Computed values

We ran r2SCAN+rVV10 on C8H13N3O5 in #4 and found that its conventional cell volume (Z = 2) is 486.0 Å³. We ran r2SCANh on Mg7Hg8SnO16 in #12 and found that its cell volume (64 atoms) is 868.5 Å³. We ran DFT-r2SCAN on Nb4Cr2Si5 in #72 and found that its unit cell volume (Z = 4) is 637.6 Å³. When NbVReWS8 in #25 is calculated with PBE+D3(BJ), the volume of the unit cell is 204.4 Å³ and the number of atoms in the cell is 12. When HfZr2Al12C12 in #162 is calculated with DFT-r2SCAN, the unit-cell volume is 317.8 Å³ and the number of atoms in the cell is 27. We ran DFT-r2SCAN on Si3P2 in #12 and found that its unit cell volume (Z = 8) is 844.0 Å³. When PbSnO3 in Pnma is calculated with DFT-r2SCAN, the volume of the conventional unit cell is 295.4 Å³ and the number of atoms in the cell is 20. We ran DFT-HSE06 on TaAu in P4/mmm and found that its volume of the conventional unit cell is 34.63 Å³ and its number of atoms in the cell is 2.